Q: What does r²SCAN give for CoNiAs2 [P-3m1, #164]?
A: The wavelength of the dip in reflectivity is 410 nm and the reflectance at the local minimum of the reflection spectrum is 32 %.

Task: estimate the HSE result for RbCa(CO3)F [P-6m2, #187].
Answer: calculated smallest valence-to-conduction band separation at the same k-point 6.15 eV and calculated band gap with SOC 6.15 eV

Q: What does r2SCAN+rVV10 give for Rb3La2AcSe6 [C2/m, #12]?
A: The distance to the convex hull is 2 meV/atom, the E_coh per atom is 4.67 eV atom⁻¹, the D_calc is 4.97 g/cc and the spin-orbit-corrected formation energy per atom is -2.086 eV atom⁻¹.

Q: What does r2SCAN+rVV10 with dielectric-dependent hybrid r2SCAN band edges give for CuInSe2(110) [I-42d]/BeTe(110) [F-43m]?
A: The Ev(CuInSe2) - Ev(BeTe) is 0.04 eV.

Task: estimate the r²SCAN result for Hf(P2S6)2 [I41/a, #88].
Answer: electron mass m* in the basal (ab) plane 5.3 mₑ and c-axis electron effective mass 1.2 mₑ

Task: estimate the r2SCAN+rVV10 result for C8H12N2O3 [P-1, #2].
Answer: shear modulus 4.6 GPa, Young modulus 12.6 GPa, Poisson's ratio σ 0.35, D_calc 1.46 g/cc, bulk modulus 13.1 GPa and universal elastic anisotropy (AU) 6.2

Q: What does r2SCAN+rVV10 give for Ag2HgSnSe2S2 [Fmm2, #42]?
A: The EFG Vzz (Ag) is 5.22 ×10²¹ V/m², the EFG Vzz (Sn) is -0.24 ×10²¹ V/m², the EFG Vzz (Se) is 25.6 ×10²¹ V/m² and the quadrupole asymmetry parameter for selenium is 1.

Q: What does r2SCAN+rVV10 give for Fm-3m SrO(100) on Fm-3m Cs2TeBr6(100)?
A: The interface separation energy is 0.19 J/m^2, the minimum interfacial distance is 3.37 Å and the interface dipole potential is -0.15 eV.